Computed values

formula	space group	functional	remark	result
RbTmZnTe3	Cmcm	r2SCAN+rVV10	-	unit-cell volume 794.6 Å³; number of formula units Z 4
HgGa2S2	#164	r2SCAN+rVV10	-	unit-cell volume (Z = 1) 114.7 Å³
LaAgInGa2	#44	DFT (PBEsol)	-	unit-cell volume 216.1 Å³; number of formula units Z 2
AcWN3	#99	hybrid DFT (HSE06)	-	unit-cell volume (5 atoms) 66.95 Å³
NbSi7C3Ge5	#160	DFT (r2SCAN)	-	unit-cell volume (hexagonal axes) 830.2 Å³; number of atoms in the cell 48
V4Co4SnSi3	#215	DFT (r2SCAN)	-	unit-cell volume (12 atoms) 164.7 Å³
fluorite CdF2	Fm-3m	DFT (PBE)	-	unit-cell volume 165.3 Å³; number of formula units Z 4; volume per atom 13.77 Å³
tantalum hemicarbide	#162	DFT (PBEsol)	-	unit-cell volume 122.3 Å³; number of formula units Z 3
Ba3Al2In4	C2/m	DFT (PBEsol)	-	unit-cell volume 557.6 Å³; number of formula units Z 2; volume per atom 30.98 Å³
KF2	C2	DFT (r2SCAN)	-	unit-cell volume 439.7 Å³; number of atoms in the cell 24; volume per atom 18.32 Å³
C6Cl6	P21/c	r2SCAN+D3(BJ)-ATM	-	unit-cell volume 443.7 Å³; number of formula units Z 2
LaNi2Sn2	#139	DFT (PBE)	-	unit-cell volume 216.7 Å³; number of atoms in the cell 10
FeNi4Al3	#229	DFT (PBE)	-	unit-cell volume (Z = 2) 191.2 Å³; volume per atom 11.95 Å³
Cu2In	#63	DFT-LDA	-	unit-cell volume (12 atoms) 170.8 Å³; volume per atom 14.24 Å³
ZrTiFeAl3	#160	EAM (force field)	doubtful: it relaxed to a cell whose proportions differ from the given one's by over 8%	unit-cell volume (hexagonal axes) 295.9 Å³; number of atoms in the cell 18
PbSi5C6	#8	GFN1-xTB (tight binding)	-	unit-cell volume (24 atoms) 289.9 Å³